Crystal; Symmetry; Theory; Result
HfO2(10-1) (P2_1/c)/La2SiO5(100) (P2_1/c) heterojunction, fit 2; -; r2SCAN+rVV10 with HSE06 band edges; "valence offset (film less substrate) -0.0344 eV; conduction offset (film less substrate) -0.611 eV"
monoclinic C14H8O2; P2_1/c; r2SCAN+rVV10; "electrons per atom (filled shells, C 2p) 2.5; band centre from the valence band top (filled shells, C 2p) -5.96 eV; electrons per atom (filled shells, H 1s) 0.6; band centre from the valence band top (filled shells, H 1s) -7.18 eV; electrons per atom (filled shells, O 2p) 3.9; band centre from the valence band top (filled shells, O 2p) -6.48 eV"